Calculated properties

DFT-PBEsol predicts that MnIr3Al2 (P-3m1) (remark: other calculations of this phase find no net moment) has a net moment m per formula unit of 4.02 μB.
r2SCANh predicts that Mg15SnAs8N24 (P1) has a net moment m per formula unit of 0.00 μB.
DFT-r2SCAN predicts that the yttrium palladium sulfide YPd₃S₄ (Pm3̄n, #223) has a net moment m per formula unit of 0.00 μB.
DFT-r2SCAN gives the barium cobalt oxide Ba₂CoO₃ (Immm, #71) (remark: other calculations of this phase find no net moment) a net moment m per formula unit of 1.50 μB.